Computed values

r2SCAN, quasi-harmonic to first order, at constant pressure, with the electrons' part, if any run on Ti2GeC MAX phase (space group P6_3/mmc) finished: constant-pressure heat capacity Cp at 300 K computed with the r2SCAN functional = 81.6 J/(mol K)
r²SCAN run on niobium (Nb) finished: formation energy relative to the convex hull = 0.0 meV atom⁻¹, cohesive energy Ec = 6.43 eV per atom, density of states at the Fermi level = 1.42 per eV per atom, γ_bare = 3.34 mJ/(mol K²), crystallographic density Dx = 8.57 g/cm³; vs lab value: cohesive energy 7.57 eV per atom (0 K), Sommerfeld coefficient 7.53 mJ/(mol K²) (bcc), density 8.5 g/cm³ (bcc)
r²SCAN run on Dy2AlGe2 (space group P4/mbm) finished: formation energy relative to the convex hull = 18 meV atom⁻¹, density of states at the Fermi level = 0.32 per eV per atom, γ_bare = 3.80 mJ/(mol K²), crystallographic density Dx = 7.93 g/cm³
PBEsol+DMFT run on Ta3FeNi (space group Cmme) finished: Sommerfeld parameter γ = 41.265 mJ/(mol K²)
r²SCAN run on B26Co59Y15 metallic glass (remark: a learned potential made the glass) finished: vibrational contribution to the entropy at 300 K = 3.13 k_B per atom, zero-point energy (ZPE) = 50.0 meV atom⁻¹
r2SCAN+rVV10 run on amorphous Si68Mg26B6 oxynitride with 45% N (remark: a learned potential made the glass) finished: vibrational contribution to the entropy at 300 K = 1.54 k_B per atom, zero-point energy (ZPE) = 102 meV atom⁻¹
r²SCAN run on Sc2Mn4Zn3C3 (space group C2/c) finished: formation energy relative to the convex hull = 0.0 meV atom⁻¹, cohesive energy Ec = 4.35 eV per atom, density of states at the Fermi level = 0.60 per eV per atom, γ_bare = 16.9 mJ/(mol K²), crystallographic density Dx = 6.11 g/cm³
r²SCAN run on Y2PdAu3Ga4 (space group P-4m2) finished: formation energy relative to the convex hull = 23 meV atom⁻¹, cohesive energy Ec = 4.11 eV per atom, density of states at the Fermi level = 0.46 per eV per atom, γ_bare = 10.9 mJ/(mol K²), crystallographic density Dx = 9.97 g/cm³, ΔHf (incl. SOC) = -0.742 eV per atom
r2SCAN+U run on GaCrSnO6 (space group P42nm) finished: formation energy relative to the convex hull = 123 meV atom⁻¹, density of states at the Fermi level = 0.03 per eV per atom, γ_bare = 0.63 mJ/(mol K²), crystallographic density Dx = 5.96 g/cm³, ΔHf (incl. SOC) = -1.830 eV per atom
r2SCAN+U run on FeAlIrO6 (space group P-31c) finished: formation energy relative to the convex hull = 78 meV atom⁻¹, density of states at the Fermi level = 0.08 per eV per atom, γ_bare = 1.62 mJ/(mol K²), crystallographic density Dx = 6.86 g/cm³, ΔHf (incl. SOC) = -1.724 eV per atom
r²SCAN run on ScCoRuP2 (space group I-4m2) finished: formation energy relative to the convex hull = 62 meV atom⁻¹, cohesive energy Ec = 5.33 eV per atom, density of states at the Fermi level = 0.41 per eV per atom, γ_bare = 4.80 mJ/(mol K²), crystallographic density Dx = 6.52 g/cm³
r²SCAN run on Ti4AgBi (space group Cmmm) finished: formation energy relative to the convex hull = 59 meV atom⁻¹, cohesive energy Ec = 4.07 eV per atom, density of states at the Fermi level = 0.54 per eV per atom, γ_bare = 7.62 mJ/(mol K²), crystallographic density Dx = 7.60 g/cm³, ΔHf (incl. SOC) = -0.068 eV per atom
r²SCAN run on Ca2Pd2Zn15 (space group R-3m) finished: formation energy relative to the convex hull = 12 meV atom⁻¹, cohesive energy Ec = 2.12 eV per atom, density of states at the Fermi level = 0.25 per eV per atom, γ_bare = 11.2 mJ/(mol K²), crystallographic density Dx = 7.05 g/cm³
r²SCAN run on Mg2PdGa (space group P2_1/m) finished: formation energy relative to the convex hull = 35 meV atom⁻¹, cohesive energy Ec = 3.06 eV per atom, density of states at the Fermi level = 0.30 per eV per atom, γ_bare = 2.84 mJ/(mol K²), crystallographic density Dx = 5.28 g/cm³
r²SCAN run on Ho5Ga3 (space group P6_3/mcm) finished: formation energy relative to the convex hull = 33 meV atom⁻¹, density of states at the Fermi level = 0.90 per eV per atom, γ_bare = 17.04 mJ/(mol K²), crystallographic density Dx = 8.38 g/cm³, net magnetic moment excluding 4f moments = 0.82 μB per formula unit
r²SCAN run on FeNi3 (space group C2/m) finished: formation energy relative to the convex hull = 83 meV atom⁻¹, cohesive energy Ec = 4.70 eV per atom, density of states at the Fermi level = 0.95 per eV per atom, γ_bare = 8.96 mJ/(mol K²), crystallographic density Dx = 8.86 g/cm³
r²SCAN run on α-antimony tetroxide finished: heat capacity Cv at 50 K = 0.35 k_B per atom, heat capacity Cv at 100 K = 0.95 k_B per atom, heat capacity Cv at 200 K = 1.82 k_B per atom, heat capacity Cv at 298 K = 2.27 k_B per atom, heat capacity Cv at 600 K = 2.77 k_B per atom, heat capacity Cv at 1000 K = 2.91 k_B per atom; vs lab value: heat capacity 114.6 J/(mol K) for Sb2O4 (298 K)
r²SCAN run on TiTaMnFe (space group P4mm) finished: formation energy relative to the convex hull = 35 meV atom⁻¹, cohesive energy Ec = 5.28 eV per atom, density of states at the Fermi level = 0.28 per eV per atom, γ_bare = 2.60 mJ/(mol K²), crystallographic density Dx = 10.43 g/cm³, ΔHf (incl. SOC) = -0.152 eV per atom
PBEsol+DMFT run on Nb2PtAl3 (space group R-3m) finished: Sommerfeld parameter γ = 6.780 mJ/(mol K²)
r2SCAN+rVV10 run on samarium tritelluride (SmTe3) (space group Cmcm) (remark: 4f levels left out) finished: formation energy relative to the convex hull = 0.0 meV atom⁻¹, density of states at the Fermi level = 0.20 per eV per atom, γ_bare = 1.88 mJ/(mol K²), crystallographic density Dx = 7.22 g/cm³, ΔHf (incl. SOC) = -1.133 eV per atom
PET-MAD, harmonic, on a structure that the potential relaxed and DFT didn't run on CuPtS2 (space group P-4m2) finished: upper edge divided by lower edge of the lowest-frequency gap in the phonon spectrum computed with a machine-learning force field (1 without a gap) = 1.4, vibrational zero-point energy calculated with a machine learning force field = 42.1 meV atom⁻¹, harmonic lattice entropy at 298 K from ML force field phonons = 116.0 J/(mol K)
r2SCAN, harmonic, at constant volume run on rock-salt titanium carbide (TiC) (space group Fm-3m) finished: harmonic heat capacity CV at 298 K (r2SCAN) = 33.8 J/(mol K); vs lab value: heat capacity 8.04 cal/(mol K) (293 K)
r²SCAN run on Zr2Cr4Co3C3 (space group C2/c) finished: formation energy relative to the convex hull = 127 meV atom⁻¹, cohesive energy Ec = 5.40 eV per atom, density of states at the Fermi level = 0.60 per eV per atom, γ_bare = 16.9 mJ/(mol K²), crystallographic density Dx = 7.15 g/cm³
r²SCAN run on SmIrIn (space group P-62m) (remark: 4f levels left out) finished: formation energy relative to the convex hull = 0.0 meV atom⁻¹, density of states at the Fermi level = 0.70 per eV per atom, γ_bare = 4.95 mJ/(mol K²), crystallographic density Dx = 11.56 g/cm³, ΔHf (incl. SOC) = -0.797 eV per atom